[DFT-PBEsol] Nb3Mo (Immm): unit cell volume = 135.1 Å³, number of formula units Z = 2, volume per atom = 16.89 Å³
[DFT-PBEsol] VCoSi (Pnma): unit cell volume (Z = 4) = 140.1 Å³
[optB88-vdW] ordered IrGa0.5Al0.5 (P4/mmm): unit cell volume (4 atoms) = 56.88 Å³
[vdW-DF-cx] ZrNi2As2 (P-3m1): unit cell volume (Z = 1) = 80.68 Å³
[r²SCAN+U] Ga2Mo4O9 (P-3): unit cell volume = 336.3 Å³, number of atoms in the cell = 30
[DFT-PBE] 2H-gallium arsenide: unit cell volume (Z = 2) = 95.91 Å³
[r²SCAN+rVV10] K5SbS4Cl2 (Amm2): unit cell volume = 763.7 Å³, number of atoms in the cell = 24
[DFT (r2SCAN)] CaCu4Sb2 (R-3m): unit cell volume (hexagonal axes) = 384.7 Å³, number of formula units Z = 3
[r²SCAN+rVV10] Pb4GeS5 (I4): unit cell volume (20 atoms) = 502.9 Å³
[BKS (force field)] β-cristobalite silica (I-42d) (remark: doubtful): unit cell volume (Z = 4) = 203.1 Å³
[DFT (r2SCAN)] Li2Hg (P6/mmm): unit cell volume (Z = 1) = 51.27 Å³
[PBE+D3(BJ)] BiSbSe3 (R3m): unit cell volume (hexagonal axes) = 406.7 Å³, number of atoms in the cell = 15, volume per atom = 27.11 Å³
[r²SCAN+U] Rh2UO6 (P-31m): unit cell volume = 104.9 Å³, number of atoms in the cell = 9, volume per atom = 11.66 Å³
[DFT (r2SCAN)] Rb2LiVO4 (Fddd): unit cell volume (Z = 8) = 1140 Å³
[DFT-PBEsol] CoPt2 (C2/m): unit cell volume (6 atoms) = 82.46 Å³
[DFT-PBEsol] Fe2PtPd (P4/mmm): unit cell volume = 53.21 Å³, number of atoms in the cell = 4
[MS-B86bl] CaMg2S3 (Immm): unit cell volume (12 atoms) = 240.4 Å³
[DFT-PBEsol] HfW (P4/nmm): unit cell volume (4 atoms) = 72.84 Å³
[EAM (force field)] Co6Ag (C2/m): unit cell volume = 170.1 Å³, number of formula units Z = 2, volume per atom = 12.15 Å³
[SG4] ordered ZnS0.5Te0.5 (I-42d): unit cell volume (16 atoms) = 370.5 Å³
[r²SCAN+rVV10] Fr3Cu2Cl8 (C2/m): unit cell volume (26 atoms) = 819.8 Å³
[MACE-MPA-0+D3(BJ) (machine-learned potential)] Na4SnO3 (Cc): unit cell volume = 524.9 Å³, number of atoms in the cell = 32, volume per atom = 16.40 Å³
[WC] Ga2Al2PSb3 (Pmm2): unit cell volume = 212.1 Å³, number of atoms in the cell = 8, volume per atom = 26.51 Å³
[DFT (LDA)] Zn2C (Fm-3m): unit cell volume = 131.3 Å³, number of atoms in the cell = 12, volume per atom = 10.94 Å³